First-principles data

According to r2SCAN+U, Ca2MnNb2O8 (space group C2/c) has an energy above the hull (EAH) of 70 meV per atom and a density of 4.56 g/cm³.

According to r2SCAN+U, CaPbCu2F8 (space group I-4) has an energy above the hull (EAH) of 77 meV per atom, a density of 5.27 g/cm³ and a formation energy E_f calculated with spin–orbit coupling (SOC) of -2.554 eV/atom.

According to r2SCAN+rVV10, LiH6I (space group Immm) has an energy above the hull (EAH) of 70 meV per atom, a cohesive energy of the solid of 2.41 eV/atom, a density of 1.81 g/cm³ and a formation energy E_f calculated with spin–orbit coupling (SOC) of -0.271 eV/atom.

According to r2SCAN+U, Ba2FeO3F (space group P4/nmm) has an energy above the hull (EAH) of 0.0 meV per atom and a density of 5.93 g/cm³.

At the r2SCAN+rVV10 level, NaYbCl4 (space group P2/c) shows an energy above the hull (EAH) of 0.0 meV per atom, a cohesive energy of the solid of 3.76 eV/atom, a density of 3.59 g/cm³ and a formation energy E_f calculated with spin–orbit coupling (SOC) of -2.337 eV/atom.

According to r2SCAN+rVV10, Eu4OI6 (space group P63mc) has an energy above the hull (EAH) of 0.0 meV per atom, a cohesive energy of the solid of 4.04 eV/atom, a density of 6.25 g/cm³ and a formation energy E_f calculated with spin–orbit coupling (SOC) of -2.097 eV/atom.

Experiment gives HgBr2 (Cmc21) a cohesive energy of 1.57 eV per atom (heats of formation), a density of 6.05 g/cm³ (298 K) and a formation enthalpy of -40.8 kcal/mol (single crystal, 298 K). At the r2SCAN+rVV10 level, HgBr2 (mercury(II) bromide) (space group P-3m1) shows an energy above the hull (EAH) of 19 meV per atom, a cohesive energy of the solid of 1.76 eV/atom, a density of 6.80 g/cm³ and a formation energy E_f calculated with spin–orbit coupling (SOC) of -0.514 eV/atom.

At the r2SCAN+rVV10 level, MgPo2 (space group Pa-3) shows an energy above the hull (EAH) of 7 meV per atom, a cohesive energy of the solid of 2.72 eV/atom, a density of 7.65 g/cm³ and a formation energy E_f calculated with spin–orbit coupling (SOC) of -0.407 eV/atom.

According to r2SCAN+rVV10, Rb4SiS4 (space group P42/nmc) has an energy above the hull (EAH) of 20 meV per atom, a cohesive energy of the solid of 3.63 eV/atom and a density of 2.97 g/cm³.

At the r2SCAN+rVV10 level, C10H10N2NiS8 (space group P21/c) shows an energy above the hull (EAH) of 190 meV per atom, a cohesive energy of the solid of 4.52 eV/atom and a density of 1.93 g/cm³.

At the r2SCAN+U level, NaBaCrF6 (space group P312) shows an energy above the hull (EAH) of 29 meV per atom and a density of 3.73 g/cm³.

At the r²SCAN level, Tl2ScInF6 (space group R-3) shows an energy above the hull (EAH) of 53 meV per atom, a cohesive energy of the solid of 4.41 eV/atom, a density of 6.12 g/cm³ and a formation energy E_f calculated with spin–orbit coupling (SOC) of -2.782 eV/atom.

According to r²SCAN, HoBi(AsO4)2 (space group I-4m2) (remark: 4f levels left out) has an energy above the hull (EAH) of 16 meV per atom, a density of 6.66 g/cm³ and a formation energy E_f calculated with spin–orbit coupling (SOC) of -1.982 eV/atom.

At the r2SCAN+rVV10 level, C4H12Cl2FeO4 (space group P21/c) shows an energy above the hull (EAH) of 125 meV per atom, a cohesive energy of the solid of 4.03 eV/atom and a density of 1.90 g/cm³.

At the r2SCAN+U level, Ca3Y9Al18CrSiO48 (space group P1) shows an energy above the hull (EAH) of 21 meV per atom and a density of 4.32 g/cm³.

At the r²SCAN level, Lu3AlO6 (space group R-3) shows an energy above the hull (EAH) of 33 meV per atom, a cohesive energy of the solid of 7.07 eV/atom and a density of 8.71 g/cm³.

In experiments on Pb(OH)I (Pnma), the density is 6.827 g/cm³ (iodolaurionite, single crystal, 288 K, specific gravity). At the r²SCAN level, Pb(OH)I (space group Pnma) shows an energy above the hull (EAH) of 0.0 meV per atom, a cohesive energy of the solid of 3.36 eV/atom, a density of 6.59 g/cm³ and a formation energy E_f calculated with spin–orbit coupling (SOC) of -0.971 eV/atom.

According to r²SCAN, Ca3P4O13 (space group C2/c) has an energy above the hull (EAH) of 26 meV per atom, a cohesive energy of the solid of 5.69 eV/atom and a density of 3.03 g/cm³.

At the r2SCAN+rVV10 level, Cs4H2BrCl (space group P2/m) shows an energy above the hull (EAH) of 37 meV per atom, a cohesive energy of the solid of 2.54 eV/atom and a density of 3.58 g/cm³.

At the r2SCAN+U level, BaMn6O12 (space group C2/m) shows an energy above the hull (EAH) of 0.0 meV per atom and a density of 5.17 g/cm³.

According to r2SCAN+U, Rb3U2O7 (space group Cmcm) has an energy above the hull (EAH) of 27 meV per atom and a density of 6.54 g/cm³.

At the r2SCAN+rVV10 level, PbHS (space group P21/c) shows an energy above the hull (EAH) of 63 meV per atom, a cohesive energy of the solid of 3.22 eV/atom, a density of 5.61 g/cm³ and a formation energy E_f calculated with spin–orbit coupling (SOC) of -0.315 eV/atom.

At the r2SCAN+rVV10 level, Cs2KPmCl6 (space group P21/c) (remark: 4f levels left out) shows an energy above the hull (EAH) of 10 meV per atom and a density of 3.16 g/cm³.

At the r²SCAN level, Li6FeN4 (space group P42/nmc) shows an energy above the hull (EAH) of 0.0 meV per atom, a cohesive energy of the solid of 3.53 eV/atom and a density of 2.57 g/cm³.

According to r²SCAN, Ag5AuF8 (space group I-4) has an energy above the hull (EAH) of 45 meV per atom, a cohesive energy of the solid of 2.94 eV/atom, a density of 7.50 g/cm³ and a formation energy E_f calculated with spin–orbit coupling (SOC) of -1.175 eV/atom.

At the r²SCAN level, Cs3AmF8 (space group I4/mmm) shows an energy above the hull (EAH) of 0.0 meV per atom, a cohesive energy of the solid of 4.06 eV/atom, a density of 5.02 g/cm³ and a formation energy E_f calculated with spin–orbit coupling (SOC) of -3.164 eV/atom.

According to r2SCAN+U, RbMnGaF6 (space group P312) has an energy above the hull (EAH) of 11 meV per atom and a density of 3.53 g/cm³.

According to r²SCAN, chalcopyrite-type NaPN2 has an energy above the hull (EAH) of 0.0 meV per atom, a cohesive energy of the solid of 4.31 eV/atom and a density of 3.17 g/cm³.

According to r²SCAN, CsRbK2Sb2O5 (space group Cm) has an energy above the hull (EAH) of 21 meV per atom, a cohesive energy of the solid of 3.68 eV/atom, a density of 3.95 g/cm³ and a formation energy E_f calculated with spin–orbit coupling (SOC) of -1.640 eV/atom.

According to r2SCAN+U, Cr3Ti4(PO4)6 (space group P-1) has an energy above the hull (EAH) of 21 meV per atom and a density of 3.55 g/cm³.

At the r2SCAN+rVV10 level, K2PdBr2Cl2 (space group Cmmm) shows an energy above the hull (EAH) of 0.0 meV per atom, a cohesive energy of the solid of 3.19 eV/atom and a density of 3.30 g/cm³.

According to r2SCAN+U+rVV10, Cs2CrSnCl6 (space group I4/mmm) has an energy above the hull (EAH) of 31 meV per atom, a density of 3.68 g/cm³ and a formation energy E_f calculated with spin–orbit coupling (SOC) of -1.702 eV/atom.